Simulation summary

Formula, Space group, Theory, Remark, Magnetic moment per formula unit [μB]
CdZnBe2O4, Pc, DFT (r2SCAN), -, 0.00
Ca2BeAsP, C2/m, r2SCAN+rVV10, -, 0.00
Mn2Sc2O7, Fd-3m, r2SCAN+U, -, 6.00
Ag2Ir2O5, Cmc2_1, DFT (r2SCAN), -, 0.76
Mn2SeS, R-3m, DFT-PBE, -, 0.00
Rh2HfSn, Fm-3m, DFT (r2SCAN), -, 0.00
Gd3Sb5O12, I-43m, DFT (r2SCAN), the magnetic order is undecided, 7.0
LaMnSnO5, Pc, r2SCAN+U, -, 4.0
ThNpO2Se2, Imma, r2SCAN+SOC, another spin order may be lower, 2.89
Co3Fe2Pt, P3m1, DFT (LDA), another spin order may be lower, 10.48
Tm4Si2O7S3, I4_1/amd, hybrid DFT (HSE06), 4f moments left out, 0.00
MnGaAl2, I4/mmm, DFT (r2SCAN), -, 0.00
Zr4Fe3RuCo16, P-43m, DFT-PBEsol, another spin order may be lower, 29.42
Fe2Rh2Pt5, Fmmm, DFT (r2SCAN), -, 9.74
Sc2Ta3Ir5, P-3m1, DFT (r2SCAN), -, 0.00
Ni6Au3ZnCu2, C2/m, mBEEF, another spin order may be lower, 4.17
Cs2LiCo3F12, C2/m, DFT (r2SCAN), another spin order may be lower, 4.00
MgCd4O5, I-4, hybrid DFT (HSE06), -, 0.00
SrMnNi2Au2, Pnma, DFT-PBE, another spin order may be lower, 4.58
NiSbTe, P3m1, DFT (r2SCAN), -, 0.00
Ag2CdSnTe4, I-42m, DFT (r2SCAN), -, 0.00
LaNiCd, Pnma, DFT-PBE, -, 0.00
Sc5Fe4Cu, P4/mmm, hybrid DFT (HSE06), doubtful: the cell isn't fully relaxed; another spin order may be lower, 10.16
C14 Laves phase TiFe2, P63/mmc, DFT (r2SCAN), doubtful, 3.41
ZrTiNb2O6N2, P-1, DFT (r2SCAN), -, 0.00
Ti5Si2C3, R-3m, DFT-PBEsol, -, 0.00
TlTaSe2, P-6m2, r2SCAN+rVV10, -, 0.00
Co2FeNi6, C2/m, BLYP, another spin order may be lower, 9.81
LaRh3Co3Sn4, P-6m2, DFT-PBE, -, 0.00
Fe5Rh3, Im-3m, DFT-PBE, -, 17.99
CuAlGeSe4, I-4, hybrid DFT (HSE06), -, 0.00
V3As4O15, Cm, r2SCAN+U, -, 0.00